First-principles data

According to PBEsol+DMFT, InHgPdPt (Pmmm) has an electronic specific-heat coefficient γ of 3.584 mJ/(mol K²).
According to DFT-r2SCAN, Cu3Ag3Zn2 (Pm) has a ΔE_hull of 92 meV/atom, an atomization energy per atom of 2.87 eV per atom, a density of states at the Fermi energy of 0.26 per eV per atom, a bare electronic specific heat coefficient γ of 4.80 mJ/(mol K²) and a density of 9.42 g cm⁻³.